At the DFT (r2SCAN) level, CsK₃Zn₂Sn₂ in #6 shows a field gradient Vzz (Cs) of -4.91 ×10²¹ V/m², a field gradient's asymmetry (Cs) of 0.06, a quadrupole coupling size (Cs) of 0.407 MHz, a highest NQR line (Cs) of 0.087 MHz, a field gradient Vzz (Zn) of -12.9 ×10²¹ V/m² and a field gradient's asymmetry (Zn) of 0.26.
According to r²SCAN+rVV10, Cs2SnAs2 in Ibam has a field gradient Vzz (Cs) of 7.24 ×10²¹ V/m², a field gradient's asymmetry (Cs) of 0.80, a quadrupole coupling size (Cs) of 0.600 MHz, a highest NQR line (Cs) of 0.120 MHz, a field gradient Vzz (Sn) of -0.70 ×10²¹ V/m² and a field gradient's asymmetry (Sn) of 0.45.